1. B20 CoSi (P213): DFT-LDA cell volume V (8 atoms) 82.32 Å³
2. SrZrN2 (No. 166): PET-OMat-S (machine-learned potential) cell volume V (hexagonal axes) 176.9 Å³, number of formula units Z 3, volume per atom 14.74 Å³
3. In3GaSe2S2 (R3m): HSE06+D3(BJ) cell volume V (hexagonal axes) 612.5 Å³, number of formula units Z 3
4. MgBeSe2 (P3m1): LDA+SOC cell volume V 83.10 Å³, number of atoms in the cell 4
5. NaCuHgSiS4 (No. 82): HISS cell volume V (Z = 2) 343.0 Å³, volume per atom 21.43 Å³
6. Co3NiGeSi3 (No. 146): MACE-MPA-0 (machine-learned potential) cell volume V (hexagonal axes) 269.4 Å³, number of atoms in the cell 24
7. Zr2S3Te (No. 31): rVV10 cell volume V 313.8 Å³, number of formula units Z 2
8. Nb2NiSi2 (No. 71): MS-PBEl cell volume V 141.2 Å³, number of atoms in the cell 10